LaRuGa (space group Pnma, no. 62) was studied in r²SCAN, where its plasma frequency equals 3.54 eV, its rms Fermi velocity equals 4.23 ×10⁵ m/s, its resistivity times mean free path equals 17.6 ×10⁻¹⁶ Ω m², its lowest plasma frequency equals 2.87 eV, its highest plasma frequency equals 4.22 eV and its resistivity times mean free path along best axis equals 11.9 ×10⁻¹⁶ Ω m². Within r²SCAN, MgZrTi₂C (space group P4/mmm, no. 123) is found to have a plasma frequency of 1.75 eV, a rms Fermi velocity of 2.48 ×10⁵ m/s, a resistivity times mean free path of 44.8 ×10⁻¹⁶ Ω m², a lowest plasma frequency of 1.67 eV, a highest plasma frequency of 1.91 eV and a resistivity times mean free path along best axis of 39.7 ×10⁻¹⁶ Ω m². Within r²SCAN, Pd₂RhSb (space group P4/mmm, no. 123) is found to have a plasma frequency of 2.51 eV, a rms Fermi velocity of 3.56 ×10⁵ m/s, a resistivity times mean free path of 28.6 ×10⁻¹⁶ Ω m², a lowest plasma frequency of 2.35 eV, a highest plasma frequency of 2.59 eV and a resistivity times mean free path along best axis of 28.3 ×10⁻¹⁶ Ω m². BaZnGa₆ (space group P4/mmm, no. 123) was studied in r²SCAN, where its plasma frequency equals 5.24 eV, its rms Fermi velocity equals 9.51 ×10⁵ m/s, its resistivity times mean free path equals 18.1 ×10⁻¹⁶ Ω m², its lowest plasma frequency equals 3.55 eV, its highest plasma frequency equals 5.91 eV and its resistivity times mean free path along best axis equals 15.0 ×10⁻¹⁶ Ω m². Within r²SCAN, Mg₂Au₂Zn (space group P4/mbm, no. 127) is found to have a plasma frequency of 7.68 eV, a rms Fermi velocity of 11.7 ×10⁵ m/s, a resistivity times mean free path of 10.4 ×10⁻¹⁶ Ω m², a lowest plasma frequency of 7.67 eV, a highest plasma frequency of 7.69 eV and a resistivity times mean free path along best axis of 9.77 ×10⁻¹⁶ Ω m². Within r²SCAN, YAgSi (space group P2₁/m, no. 11) is found to have a plasma frequency of 1.10 eV, a rms Fermi velocity of 3.24 ×10⁵ m/s, a resistivity times mean free path of 139 ×10⁻¹⁶ Ω m², a lowest plasma frequency of 0.76 eV, a highest plasma frequency of 1.52 eV and a resistivity times mean free path along best axis of 79.5 ×10⁻¹⁶ Ω m². LiAg₂Al (space group Fm3̄m, no. 225) was studied in r²SCAN, where its plasma frequency equals 8.57 eV, its rms Fermi velocity equals 13.0 ×10⁵ m/s and its resistivity times mean free path equals 8.76 ×10⁻¹⁶ Ω m². Within r²SCAN, HfCu₁₂ (space group I4/mmm, no. 139) is found to have a plasma frequency of 4.75 eV, a rms Fermi velocity of 5.41 ×10⁵ m/s, a resistivity times mean free path of 12.7 ×10⁻¹⁶ Ω m², a lowest plasma frequency of 3.95 eV, a highest plasma frequency of 5.10 eV and a resistivity times mean free path along best axis of 11.2 ×10⁻¹⁶ Ω m². NbAu₃Zn₂ (space group P4/mmm, no. 123) was studied in r²SCAN, where its plasma frequency equals 6.59 eV, its rms Fermi velocity equals 8.61 ×10⁵ m/s, its resistivity times mean free path equals 10.2 ×10⁻¹⁶ Ω m², its lowest plasma frequency equals 5.03 eV, its highest plasma frequency equals 7.24 eV and its resistivity times mean free path along best axis equals 8.38 ×10⁻¹⁶ Ω m². Within r²SCAN, ScZr₃Sn (space group P1̄, no. 2) is found to have a plasma frequency of 1.91 eV, a rms Fermi velocity of 2.14 ×10⁵ m/s, a resistivity times mean free path of 31.0 ×10⁻¹⁶ Ω m², a lowest plasma frequency of 1.65 eV, a highest plasma frequency of 2.07 eV and a resistivity times mean free path along best axis of 27.0 ×10⁻¹⁶ Ω m². Sc₈Si₃Te₄Se (space group R3̄m, no. 166) was studied in r²SCAN, where its plasma frequency equals 3.11 eV, its rms Fermi velocity equals 5.08 ×10⁵ m/s, its resistivity times mean free path equals 26.8 ×10⁻¹⁶ Ω m², its lowest plasma frequency equals 2.61 eV, its highest plasma frequency equals 3.33 eV and its resistivity times mean free path along best axis equals 24.0 ×10⁻¹⁶ Ω m². Within r²SCAN, Zr₁₂In₃Sb (space group Pmmm, no. 47) is found to have a plasma frequency of 2.75 eV, a rms Fermi velocity of 2.62 ×10⁵ m/s, a resistivity times mean free path of 18.4 ×10⁻¹⁶ Ω m², a lowest plasma frequency of 2.41 eV, a highest plasma frequency of 2.94 eV and a resistivity times mean free path along best axis of 16.1 ×10⁻¹⁶ Ω m². BaSrSn6 (space group P-6m2) was studied in r²SCAN, where its plasma frequency equals 5.28 eV, its rms Fermi velocity equals 9.61 ×10⁵ m/s, its resistivity times mean free path equals 18.4 ×10⁻¹⁶ Ω m², its lowest plasma frequency equals 2.84 eV, its highest plasma frequency equals 8.22 eV and its resistivity times mean free path along best axis equals 8.28 ×10⁻¹⁶ Ω m². Sn₂P (space group Cmcm, no. 63) was studied in r²SCAN, where its plasma frequency equals 6.29 eV, its rms Fermi velocity equals 10.9 ×10⁵ m/s, its resistivity times mean free path equals 14.3 ×10⁻¹⁶ Ω m², its lowest plasma frequency equals 5.29 eV, its highest plasma frequency equals 6.92 eV and its resistivity times mean free path along best axis equals 12.5 ×10⁻¹⁶ Ω m². Within r²SCAN, Ti4CN3 (space group Pm-3m) is found to have a plasma frequency of 6.54 eV, a rms Fermi velocity of 6.63 ×10⁵ m/s and a resistivity times mean free path of 7.77 ×10⁻¹⁶ Ω m². Bi2CrSe4 (space group C2/m) was studied in r2SCAN+rVV10, where its plasma frequency equals 1.23 eV, its rms Fermi velocity equals 3.24 ×10⁵ m/s, its resistivity times mean free path equals 110 ×10⁻¹⁶ Ω m², its lowest plasma frequency equals 0.82 eV, its highest plasma frequency equals 1.49 eV and its resistivity times mean free path along best axis equals 84.0 ×10⁻¹⁶ Ω m². Within r²SCAN, La₂Co₂Ga (space group Immm, no. 71) is found to have a plasma frequency of 1.90 eV, a rms Fermi velocity of 2.02 ×10⁵ m/s, a resistivity times mean free path of 29.6 ×10⁻¹⁶ Ω m², a lowest plasma frequency of 1.87 eV, a highest plasma frequency of 1.94 eV and a resistivity times mean free path along best axis of 28.4 ×10⁻¹⁶ Ω m². Within r²SCAN, Ba₃Ga₂Si₄ (space group C2/m, no. 12) is found to have a plasma frequency of 3.31 eV, a rms Fermi velocity of 5.44 ×10⁵ m/s, a resistivity times mean free path of 25.3 ×10⁻¹⁶ Ω m², a lowest plasma frequency of 1.87 eV, a highest plasma frequency of 4.28 eV and a resistivity times mean free path along best axis of 15.6 ×10⁻¹⁶ Ω m². Within r²SCAN, V2Co2Pd (space group P4/mbm) is found to have a plasma frequency of 2.34 eV, a rms Fermi velocity of 1.92 ×10⁵ m/s, a resistivity times mean free path of 21.3 ×10⁻¹⁶ Ω m², a lowest plasma frequency of 2.04 eV, a highest plasma frequency of 2.86 eV and a resistivity times mean free path along best axis of 15.7 ×10⁻¹⁶ Ω m². V₃W₄Mo (space group P4/mmm, no. 123) was studied in r²SCAN, where its plasma frequency equals 6.91 eV, its rms Fermi velocity equals 7.18 ×10⁵ m/s, its resistivity times mean free path equals 8.24 ×10⁻¹⁶ Ω m², its lowest plasma frequency equals 6.41 eV, its highest plasma frequency equals 7.14 eV and its resistivity times mean free path along best axis equals 7.71 ×10⁻¹⁶ Ω m². Within r2SCAN+rVV10, Ba₂NiGa (space group R3m, no. 160) is found to have a plasma frequency of 2.41 eV, a rms Fermi velocity of 3.07 ×10⁵ m/s, a resistivity times mean free path of 29.3 ×10⁻¹⁶ Ω m², a lowest plasma frequency of 1.26 eV, a highest plasma frequency of 2.81 eV and a resistivity times mean free path along best axis of 22.7 ×10⁻¹⁶ Ω m². SrCoSn₂ (space group Cmcm, no. 63) was studied in r²SCAN, where its plasma frequency equals 2.98 eV, its rms Fermi velocity equals 4.32 ×10⁵ m/s, its resistivity times mean free path equals 25.9 ×10⁻¹⁶ Ω m², its lowest plasma frequency equals 1.66 eV, its highest plasma frequency equals 3.89 eV and its resistivity times mean free path along best axis equals 15.2 ×10⁻¹⁶ Ω m². Within r²SCAN, MgTi₂FeIr₂Al₂ (space group P4̄m2, no. 115) is found to have a plasma frequency of 2.50 eV, a rms Fermi velocity of 2.74 ×10⁵ m/s, a resistivity times mean free path of 22.7 ×10⁻¹⁶ Ω m², a lowest plasma frequency of 2.30 eV, a highest plasma frequency of 2.60 eV and a resistivity times mean free path along best axis of 20.9 ×10⁻¹⁶ Ω m². CaIrGa₆ (space group P4/mmm, no. 123) was studied in r²SCAN, where its plasma frequency equals 5.48 eV, its rms Fermi velocity equals 8.53 ×10⁵ m/s, its resistivity times mean free path equals 14.6 ×10⁻¹⁶ Ω m², its lowest plasma frequency equals 4.84 eV, its highest plasma frequency equals 5.78 eV and its resistivity times mean free path along best axis equals 13.0 ×10⁻¹⁶ Ω m².